DFT results

According to r²SCAN+rVV10, In3AlTi2Se10 [P1] has a net magnetic moment of 0.00 μB per formula unit.
According to r2SCAN, Hf3ZrCN3 [Pm-3m, #221] has a net magnetic moment of 0.00 μB per formula unit.